Simulation summary

r2SCAN+rVV10 gives ordered HgTa$_{0.5}$Nb$_{0.5}$S$_2$ (Pm, no. 6) a unit cell volume (8 atoms) of 172.2 Å³. GGA-PBEsol predicts that MgYGaSnN$_4$ (Pm, no. 6) has a unit cell volume (Z = 1) of 113.3 Å³ and a volume per atom of 14.16 Å³.